Computed values

- orthorhombic LaTiSbS6 (Pmc21, #26): r2SCAN+rVV10 volume of the conventional unit cell 396.5 Å³, number of atoms in the cell 18
- rhombohedral Pd8AuSn6 (R-3, #148): DFT-PBEsol unit cell volume (hexagonal axes) 852.2 Å³, number of atoms in the cell 45, volume per atom 18.94 Å³
- cubic Ga4Sb3As (P-43m, #215): PET-OMat-S (machine-learned potential) volume of the conventional unit cell (8 atoms) 227.3 Å³, volume per atom 28.41 Å³
- tetragonal Eu2Pd3AuGa4 (P-4m2, #115): DFT-r2SCAN conventional cell volume (Z = 1) 197.5 Å³, volume per atom 19.75 Å³